Computed values

Calculations on MgVBr6 [No. 148] (+1.5% biaxial strain in the (0001) plane) with PBEsol+DMFT yield a Sommerfeld parameter γ of 75.680 mJ/(mol K²). With PBEsol+DMFT, we obtain for Mg2Fe2Ge2N [No. 12] a Sommerfeld parameter γ of 11.291 mJ/(mol K²). Calculations on Cr2Ga [I4/mmm] with PBEsol+DMFT yield a Sommerfeld parameter γ of 9.216 mJ/(mol K²). With PBEsol+DMFT, we obtain for AuNiIn [No. 216] (on the lattice of AuAgIn) a Sommerfeld parameter γ of 12.246 mJ/(mol K²). Calculations on LaCr2SiGeC [No. 99] with PBEsol+DMFT yield a Sommerfeld parameter γ of 37.044 mJ/(mol K²). With PBEsol+DMFT, we obtain for RhAl3 [No. 63] a Sommerfeld parameter γ of 3.528 mJ/(mol K²). With PBEsol+DMFT, we obtain for CaCo2Si2 [No. 139] a Sommerfeld parameter γ of 5.535 mJ/(mol K²). With PBEsol+DMFT, we obtain for Ta4Nb3 [No. 191] (on the lattice of Ta4V3) a Sommerfeld parameter γ of 13.363 mJ/(mol K²). Experimentally, YCo3B2 (P6/mmm) has a Sommerfeld coefficient of 13.92 mJ/(mol K²) (specific heat). Calculations on YCo3B2 [P6/mmm] with PBEsol+DMFT yield a Sommerfeld parameter γ of 9.006 mJ/(mol K²). Calculations on ZrMnGaC [No. 187] with PBEsol+DMFT yield a Sommerfeld parameter γ of 17.908 mJ/(mol K²). Calculations on inverse perovskite Ti3InN with PBEsol+DMFT yield a Sommerfeld parameter γ of 14.790 mJ/(mol K²). Calculations on NbSiSe [No. 129] with PBEsol+DMFT yield a Sommerfeld parameter γ of 3.291 mJ/(mol K²).